DFT results

crystal, symmetry, system, expt., method, remark, computed band gap [eV]
trigonal Ac2O2Se, No. 164, -, -, hybrid DFT (HSE06), -, 3.33
Tl2Pb2O3, C2/c, -, -, hybrid DFT (HSE06), -, 1.97
Ba2As, -, "(100)-oriented film, ~10 Å thick", -, HISS+SOC, -, 0.00
BiCu2AlSe4, I-42m, -, -, hybrid DFT (HSE06), -, 0.79
hexagonal SnHf2, No. 194, -, -, r²SCAN+rVV10, -, 0.00
tetragonal Al3LaSi4, No. 115, -, -, DFT (r2SCAN), -, 0.00
tetragonal AuPdLaGe2, No. 129, -, -, DFT (r2SCAN), -, 0.00
Mg6ScS8, Fm-3m, -, -, DFT (r2SCAN), -, 0.00
rhombohedral SnYON, No. 160, -, -, r²SCAN+rVV10, -, 1.83
Na2HoYS4, P2/m, -, -, hybrid DFT (HSE06), 4f levels left out, 3.24
trigonal CrSeCl, No. 156, -, -, hybrid DFT (HSE06), -, 2.44
tetragonal ZnMg30CuO32, No. 123, -, -, r²SCAN+U, -, 1.79
monoclinic AgLiO2, No. 15, -, -, hybrid DFT (HSE06), -, 2.57
trigonal Ge6SiC, No. 156, -, -, hybrid DFT (HSE06), -, 0.00
tetragonal AgKRb2O, No. 123, -, -, r²SCAN+rVV10, -, 0.34
rhombohedral Ti4BaTe8, No. 166, -, -, hybrid DFT (HSE06), -, 0.00
K3CeBi2S6, C2/m, -, -, hybrid DFT (HSE06), -, 3.00
monoclinic CdNaKO2, No. 12, in the RbNaCdO2 lattice, -, MVS, -, 1.81
Pb2HfNbO6, Fm-3m, -, -, r²SCAN+rVV10, -, 0.00
orthorhombic VSnS3, No. 62, -, -, r²SCAN+rVV10, -, 0.00
orthorhombic Bi2Sr2O5, No. 62, r²SCAN-relaxed geometry, -, HSE06 with spin-orbit coupling, -, 3.16
marcasite-type osmium diphosphide, -, -, "optical gap 1.2 eV (ceramic, 298 K, diffuse reflectance)", M06, -, 2.13
rhombohedral Be4ScC2N, No. 166, -, -, hybrid DFT (HSE06), -, 0.22
monoclinic LaSe2F, No. 12, -, -, DFT (r2SCAN), -, 0.58